Simulation summary

1. triclinic ordered Zr0.75Ti0.25Mn2 [No. 1]: DFT (r2SCAN) shear modulus 72.4 GPa, Young's modulus 167 GPa, Poisson ratio 0.16, density 6.56 g/cm³, hydrostatic bulk modulus 80.8 GPa, universal anisotropy index 0.06
2. monoclinic K2HfBr2Cl4 [No. 12]: r2SCAN+rVV10 quadrupole coupling size (Hf) 796 MHz, highest NQR line (Hf) 170 MHz, field gradient Vzz (Br) 12.1 ×10²¹ V/m², field gradient's asymmetry (Br) 0.11, quadrupole coupling size (Br) 90.5 MHz, highest NQR line (Br) 45.3 MHz
3. monoclinic Cs2NpB2O7 [No. 15]: r2SCAN+U energy above hull 0.0 meV/atom, density 5.08 g/cm³
4. rhombohedral potassium scandium chloride (K3ScCl6) [No. 148], uniaxial strain ε = +1.6% along [0001]: hybrid DFT (HSE06) lowest optical phonon at the zone centre (negative if imaginary) 53.43 cm⁻¹
5. orthorhombic Y2Pt3Al5 intermetallic [No. 36]: DFT (r2SCAN) states at the Fermi level 0.42 per eV per atom
6. Rb2CaCl3F [Immm]: r2SCAN+rVV10 energy above hull 41 meV/atom, cohesive energy 4.05 eV/atom, density 2.83 g/cm³
7. monoclinic Pb3SnI2Br6 [No. 12]: r2SCAN+rVV10 nearest neighbours (Sn–Br) 2.98 Å, nearest neighbours (Pb–Br) 3.03 Å, nearest neighbours (Pb–I) 3.18 Å
8. Ca3MgGa3 [Cmcm]: DFT (r2SCAN) nearest neighbours (Ga–Ga) 2.62 Å, nearest neighbours (Mg–Ga) 2.81 Å, nearest neighbours (Ca–Ga) 3.16 Å
9. Gd3WO6Cl3 [P63/m], at 300 K: DFT (r2SCAN) lattice thermal conductivity within one 100 nm grain (a) 1.2 W/(m K), lattice thermal conductivity within one 100 nm grain (b) 1.2 W/(m K), lattice thermal conductivity within one 100 nm grain (c) 2.9 W/(m K)
10. rhombohedral palladium chromium telluride (PdCr3Te8) [No. 166]: r2SCAN+rVV10 electrons per atom (filled shells, Pd 4d) 9.1, band centre from the Fermi level (filled shells, Pd 4d) -3.76 eV, electrons per atom (filled shells, Cr 3d) 4.9, band centre from the Fermi level (filled shells, Cr 3d) -1.86 eV, electrons per atom (filled shells, Te 5s) 1.8, band centre from the Fermi level (filled shells, Te 5s) -10.99 eV
11. Mo2S3Te [Pm]: HSE06+D3(BJ) (remark: without LO-TO splitting) highest zone-center phonon 468 cm⁻¹
12. rhombohedral scandium gallium oxide (Sc3GaO6) [No. 148], native scandium interstitial (Sc_i): r2SCAN with HSE06 band edges (remark: further charges may be stable) unpaired electrons (charge +3) 0.00, unpaired electrons (charge +1) 0.00, unpaired electrons (charge 0) 1
13. AlC3NH8Cl2 [P-1]: r2SCAN+rVV10 electron mass (at 26° from [110]) 0.75 m_e, electron mass (at 12° from [1−10]) 0.85 m_e, electron mass (at 2° from c) 3.8 m_e
14. monoclinic cesium cobalt palladium oxide (Cs2CoPdO4) [No. 12]: r2SCAN+U+rVV10 energy above hull 93 meV/atom, density 4.65 g/cm³
15. La2TiVO6 [P21/c]: DFT (r2SCAN) computed band gap 0.0 eV
16. tetragonal VMnFe2 intermetallic [No. 123]: DFT (r2SCAN) wavelength (dip in reflectance) 670 nm, reflectance (dip in reflectance) 55 %